{"compound": "lithium scandium zirconium oxide LiScZrO4", "space_group": "P4322", "method": "r²SCAN", "magnetic moment [μB per formula unit]": 0.00}
{"compound": "cesium indium fluoride Cs3InF6", "space_group": "P21/c", "method": "r²SCAN", "total magnetic moment [μB/formula unit]": 0.00}
{"compound": "DyVO4", "space_group": "I41/amd", "method": "LDA (VWN)", "remark": "other calculations of this phase find no net moment", "net moment [μB/formula unit]": 5.00}
{"compound": "MoWO2Cl4", "space_group": "C2/m", "method": "r2SCAN+U+rVV10", "net moment per formula unit [μB]": 0.00}
{"compound": "platinum telluride Pt3Te2", "space_group": "R32", "method": "r2SCAN+rVV10", "total spin moment [μB/formula unit]": 0.00}
{"compound": "GdBi2O4Br", "space_group": "P4/mmm", "method": "PW91", "remark": "other calculations of this phase find no net moment", "magnetic moment per formula unit [μB]": 7.00}
{"compound": "V4Mo3Fe intermetallic", "space_group": "P4/mmm", "method": "LAK", "remark": "doubtful", "magnetic moment per formula unit [μB]": 0.36}
{"compound": "hafnium manganese gallium silicide Hf2MnGa2Si", "space_group": "Pbcm", "method": "GGA-PBE", "total magnetic moment [μB per formula unit]": 0.00}
{"compound": "Na8As2Se", "space_group": "C2/m", "method": "r2SCAN+rVV10", "magnetic moment per formula unit [μB]": 0.00}
{"compound": "TiFeIrZn", "space_group": "F-43m", "method": "LDA", "remark": "another spin order may be lower", "total spin moment per formula unit [μB]": 0.72}
{"compound": "Cu20GeO40As7", "space_group": "P1", "method": "r2SCAN+U", "remark": "the magnetic order is undecided", "magnetic moment [μB per formula unit]": 3.00}
{"compound": "tantalum technetium carbide TaTcC2", "space_group": "Imm2", "method": "r²SCAN", "total spin moment [μB per formula unit]": 0.00}